Simulation summary

| compound | space group | system | method | remark | result |
|---|---|---|---|---|---|
| face-centered cubic Ag (111) grown on orthorhombic Al4CO4 (110) | - | - | r2SCAN+rVV10 | this method failed a lab check: work of separation | work per unit area to separate the interface into two free surfaces 0.565 J/m^2 |
| Sc2AsI2 | P-3m1 | - | r2SCAN+rVV10 | - | DOS at the Fermi level (SOC included) 0.34 per eV per atom |
| Ga2GeO5 | Cmcm | Mg on Ga's site | r2SCAN with HSE06 band edges | further charges may be stable | emission FWHM at room temperature for electron capture in charge state 0 0.75 eV |
| C20H36N6NiS2 | P-1 | - | r2SCAN+rVV10 | - | energy above the ground-state hull 119 meV per atom; cohesive energy of the solid 4.41 eV atom⁻¹; density 1.48 g/cm^3 |
| MoTaSn4Ti14O40 | P-1 | - | DFT-r2SCAN | - | max. atomic moment 1.40 μB; saturation magnetization 0.00 T; min(E_non-FM) − E_FM -7 meV per magnetic atom |
| GaBaKO3 | C2/m | - | DFT-HSE06 | - | calculated band gap 3.77 eV |
| CrZnAs2O7 | P2_1/c | - | r2SCAN+U | - | As 4p PDOS per atom integrated over occupied states 1.1; barycentre of the filled part of the As 4p band referenced to the valence band edge E_v -7.34 eV; O 2p PDOS per atom integrated over occupied states 4.9; barycentre of the filled part of the O 2p band referenced to the valence band edge E_v -5.05 eV |
| CuGa5 | I4/mcm | - | DFT-r2SCAN | - | C11 117 GPa; C12 38.5 GPa; C13 59.1 GPa; C33 142 GPa; C44 19.6 GPa; C66 25.2 GPa |